{"formula": "Sc2Pd5Sn", "sg": "Pbam", "xc": "r²SCAN", "unscreened plasma energy of free electrons [eV]": 3.01, "least unscreened plasma energy over polarisations [eV]": 2.70, "lowest plasmon [eV]": 10.92, "sunlight absorbed by an opaque piece [%]": 45, "daylight through a 10 nm film [%]": 21, "width of hyperbolic range [eV]": 0.00}
{"formula": "InCrTaO6", "sg": "P42nm", "xc": "r2SCAN+U", "site moments (Cr) [μB]": 1.78}
{"formula": "Y3Ni2Cu", "sg": "P4/mmm", "xc": "PBEsol", "lowest optical phonon at the zone centre (negative if imaginary) [cm⁻¹]": 62.88}
{"formula": "Au8Ag3Al2", "sg": "Cmmm", "case": "Si substituting for Al, 1 in 4", "xc": "HSE06", "density of states within about 0.4 eV of the Fermi level [states/eV per atom]": 0.263}
{"formula": "Pd9AgZn2", "sg": "P4/mmm", "xc": "r²SCAN", "plasma frequency [eV]": 4.98, "rms Fermi velocity [×10⁵ m/s]": 3.77, "resistivity times mean free path [×10⁻¹⁶ Ω m²]": 9.52, "lowest plasma frequency [eV]": 4.74, "highest plasma frequency [eV]": 5.09, "resistivity times mean free path along best axis [×10⁻¹⁶ Ω m²]": 9.15}
{"formula": "Hg2CdTeSe2", "sg": "Cmc21", "case": "free carriers (electrons)", "xc": "r2SCAN + spin-orbit coupling", "remark": "The undoped crystal's own electrons and holes change the coefficient by 10 μV/K or more up to 10¹⁸ per cm³ at 300 K, up to 10¹⁸ at 600 K and up to 10¹⁹ at 900 K, and the second set's often at heavier doping and lower temperature too. Those values hang on the gap, and on giving electrons and holes the same relaxation time. r2SCAN usually makes a gap too narrow. HSE06 gives these bands a gap of 0.29 eV", "Seebeck coefficient at 300 K (doping 1e+18 per cm³) [μV/K]": -85, "Seebeck coefficient at 300 K (doping 1e+19 per cm³) [μV/K]": -40}
{"formula": "Y3Ni4Cu2", "sg": "C2/m", "xc": "r²SCAN", "elastic constant (C44) [GPa]": 46.8, "elastic constant (C55) [GPa]": 23.9, "elastic constant (C66) [GPa]": 34.0, "elastic constant (C15) [GPa]": -8.4, "elastic constant (C25) [GPa]": 8.9, "elastic constant (C35) [GPa]": 1.8}
{"formula": "Zr6C2B", "sg": "P-31m", "xc": "PBEsol", "formation energy [eV per atom]": -0.53}